Simulation summary

## HfVS4 (C2/m, #12)
r2SCAN+rVV10 results
elastic constant C46: -12.2 GPa

## Mg6PdPt (R-3m, #166)
r²SCAN results
elastic constant C11: 138 GPa
elastic constant C12: 51.8 GPa
elastic constant C13: 34.6 GPa
elastic constant C33: 154 GPa
elastic constant C44: 25.8 GPa
elastic constant C14: -24.2 GPa

## CsDyCdTe3 (Cmcm, #63)
r2SCAN+rVV10 results
elastic constant C44: 8.9 GPa
elastic constant C55: 18.3 GPa
elastic constant C66: 15.0 GPa

## FeCoSi2 (P21, #4)
r²SCAN results
elastic constant C44: 153 GPa
elastic constant C55: 153 GPa
elastic constant C66: 152 GPa
elastic constant C15: 2.0 GPa
elastic constant C25: -2.1 GPa
elastic constant C35: -0.6 GPa

## Sr3IrO6 (P1, #1)
r²SCAN results
elastic constant C44: 53.7 GPa
elastic constant C55: 38.0 GPa
elastic constant C66: 55.0 GPa
elastic constant C14: -2.5 GPa
elastic constant C15: -1.6 GPa
elastic constant C16: 5.9 GPa

## AgRhSe4 (P2/m, #10)
r²SCAN results
elastic constant C11: 74.8 GPa
elastic constant C12: 38.7 GPa
elastic constant C13: 14.0 GPa
elastic constant C22: 133 GPa
elastic constant C23: 32.6 GPa
elastic constant C33: 78.8 GPa

## Ba4O3 (P-43m, #215)
r2SCAN+rVV10 results
elastic constant C11: 42.8 GPa
elastic constant C12: 31.4 GPa
elastic constant C44: 12.9 GPa

## TaNi2Pt (I-4m2)
r²SCAN results
elastic constant C11: 332 GPa
elastic constant C12: 225 GPa
elastic constant C13: 208 GPa
elastic constant C33: 393 GPa
elastic constant C44: 127 GPa
elastic constant C66: 158 GPa

## Sc3Ag2Sn (Cmmm)
r²SCAN results
elastic constant C44: 41.9 GPa
elastic constant C55: 51.9 GPa
elastic constant C66: 17.1 GPa

## vanadium(IV) fluoride (P21/c, #14)
r2SCAN+U+rVV10 results
elastic constant C46: -21.0 GPa

## ZnInAlS4 (I-4, #82)
r²SCAN results
elastic constant C11: 67.3 GPa
elastic constant C12: 41.2 GPa
elastic constant C13: 32.5 GPa
elastic constant C33: 64.3 GPa
elastic constant C44: 34.6 GPa
elastic constant C66: 44.1 GPa

## Ca2Zn3Al5 (Ibam, #72)
r²SCAN results
elastic constant C11: 122 GPa
elastic constant C12: 45.8 GPa
elastic constant C13: 46.1 GPa
elastic constant C22: 114 GPa
elastic constant C23: 30.7 GPa
elastic constant C33: 116 GPa